Calculated properties

We ran r²SCAN on tetragonal Pd4 Rb1 Si4 (I4/m, tetragonal) and found that its ΔEf is -0.50 eV per atom. We ran r²SCAN on tetragonal Cu2 Sn1 Ti2 (P4/mbm, tetragonal) (remark: the magnetic order is undecided) and found that its highest magnetic moment on any atom is 0.22 Bohr magnetons, its saturation magnetic polarisation Js is 0.00 T, its absolute value of the spin polarization at EF is 0.0 % and its energetic preference for ferromagnetism over the lowest-lying alternative ordering is -1 meV per magnetic atom. When CdZnS2 (R3m) is calculated with PBEsol, the V/N is 22.0 A^3/atom. When MgReH9 (P-6) is calculated with HSE06, the calculated min. direct gap is 6.00 eV. When trigonal Ga1 Li1 Zn1 (P3m1, trigonal) is calculated with PBEsol, the density ρ is 5.11 g/cm³ and the Fermi-level density of states is 0.33 per eV per atom. We ran r2SCAN+rVV10 on monoclinic Cs3 I1 Te1 (P2₁/m, monoclinic) and found that its density ρ is 4.17 g/cm³ and its E_coh is 2.65 eV per atom. We ran r²SCAN on cubic Ca8 Pd7 (Pm-3m, cubic) and found that its magnetization M is 0.00 μB per atom. We ran vdW-DF on cubic Lu1 Ru2 Ti1 (Fm-3m, cubic) (remark: doubtful: it includes the strain energy of another functional's geometry) and found that its mixing enthalpy with respect to Pm-3m LuRu and Pm-3m TiRu is 66.01 meV per atom.